Computed values

crystal	symmetry	system	functional	remark	result
tetragonal LaY15Sc4	P4/mmm, No. 123	-	DFT (r2SCAN)	-	number of electrons outside the atoms per formula unit 0.55
tetragonal Ca2ZnIn	P4/mmm, No. 123	-	DFT (r2SCAN)	-	Im ε_inter at ħω = 0.5 eV 56; Im ε_inter at ħω = 0.75 eV 31; Im ε_inter at ħω = 1 eV 15; Im ε_inter at ħω = 1.25 eV 10; Im ε_inter at ħω = 1.5 eV 10; Im ε_inter at ħω = 2 eV 11
ScZrSi	P-62m	-	DFT (r2SCAN)	-	Sc–Si nearest-neighbor distance 2.69 Å; Zr–Si nearest-neighbor distance 2.93 Å
orthorhombic GaBF4	Pnma, No. 62	-	hybrid DFT (HSE06)	-	ε_inf 2.32; index of refraction 1.52; Δn 0.007; reflectivity below the band gap 0.043; αe 6.12 Å³ per formula unit
orthorhombic Ac4GeTe3	Cmmm, No. 65	-	r2SCAN+rVV10	-	magnetic moment 0.00 μB per atom
tetragonal CdSc3Ag2	P4/mmm, No. 123	-	DFT (r2SCAN)	-	lowest optical-branch frequency at the BZ center (negative for an imaginary mode) 75.58 cm-1
tetragonal SrPtZn (100)	P4/nmm, No. 129	4.3 Å film	GAM	-	computed VBM–CBM gap 0.00 eV
Mg4PdAl	I422	-	DFT-PBEsol	-	lowest optical-branch frequency at the BZ center (negative for an imaginary mode) 114.8 cm-1
tetragonal SrS2	I4/mcm, No. 140	-	DFT (r2SCAN)	-	smallest sulfur–sulfur separation d_min 2.11 Å; Sr–S nearest-neighbor distance 3.10 Å
amorphous Al3O3N	-	Eu on Al's site	hybrid DFT (HSE06)	this method failed its lab check in oxides; a learned potential made the glass	standard deviation over sites of the 0/-1 transition level above the valence band edge 0.49 eV
Sr2Co2O5	Pm	-	r2SCAN+U	-	magnetic moment 0.00 μB per atom
monoclinic CsMgPdCl6	C2, No. 5	-	r2SCAN+rVV10	-	effective electron mass in the b direction 5.5 m0; electron m* at 2° relative to [101] 5.7 m0; electron m* at 13° relative to [10−1] 46 m0
La5FeRe3O16	P-1	-	r2SCAN+U	-	Re–O nearest-neighbor distance 1.90 Å; Fe–O nearest-neighbor distance 2.05 Å; La–O nearest-neighbor distance 2.40 Å
Sc2Hf	Cm	-	DFT (r2SCAN)	-	magnetic moment 0.00 μB per atom
orthorhombic Sc2V3Ge4	Pnma, No. 62	-	DFT (r2SCAN)	-	ΔEf -0.69 eV/atom
rhombohedral MgCN2	R-3m, No. 166	substitutional vanadium on the Mg site	r2SCAN with HSE06 band edges	-	emission FWHM at room temperature for electron capture in charge state +1 0.66 eV
tetragonal LiCuIn2Te4	I-4, No. 82	-	r2SCAN+rVV10	-	magnetic moment 0.00 μB per atom
amorphous As35Sb31Se21Te13	-	-	r2SCAN+rVV10	a learned potential made the glass; this method failed its lab check; its conductivities tend to be low	Allen–Feldman thermal conductivity κAF at room temperature 0.153 W m⁻¹ K⁻¹; 300 K thermal diffusivity 0.116 mm²/s
monoclinic Ca2Ir2Al	C2/c, No. 15	neutral missing Ca atom	DFT (r2SCAN)	-	vacancy-induced Δμ_tot 0.00 μ_B
monoclinic CeSb3S6	P21/m, No. 11	-	r2SCAN+rVV10	-	n(Ce 5d) per atom summed over filled states 1.8; n(Ce 4f) per atom summed over filled states 1.2; occupied Ce 4f band center relative to the valence band maximum -0.38 eV; n(Sb 5s) per atom summed over filled states 1.9; occupied Sb 5s band center relative to the valence band maximum -9.27 eV; n(Sb 5p) per atom summed over filled states 2.4
hexagonal Li3P	-	valence-band holes	r2SCAN with spin–orbit coupling	The undoped crystal's own electrons and holes change the coefficient by 10 μV/K or more up to 10¹⁸ per cm³ at 900 K, and the second set's often at heavier doping and lower temperature too. Those values hang on the gap, and on giving electrons and holes the same relaxation time. r2SCAN usually makes a gap too narrow. HSE06 gives these bands a gap of 1.28 eV	maximum PF/τ at room temperature 11 ×10¹⁰ W/(m K² s); maximum PF/τ at 600 K 29 ×10¹⁰ W/(m K² s); maximum PF/τ at 900 K 53 ×10¹⁰ W/(m K² s)
Na2Y2B2TeO10	P21/c	-	hybrid DFT (HSE06)	-	computed VBM–CBM gap 5.06 eV
hexagonal CuF3	P6322, No. 182	at 600 K	DFT (r2SCAN)	-	third- to second-order force ratio F3/F2 in percent at classical thermal displacements 25; percent of heat-carrying phonon scattering due to four-phonon processes 11; percentage of lattice thermal conductivity from wave-like tunnelling 5
monoclinic In3Al2As3P2	Cm, No. 8	-	DFT (r2SCAN)	-	volumetric mass density 4.554 g/cm3; mean nearest-neighbor separation 2.463 Å; a 21.46 Å; unit-cell parameter b 4.127 Å; c-axis length 5.857 Å; β (conventional cell) 105.7 °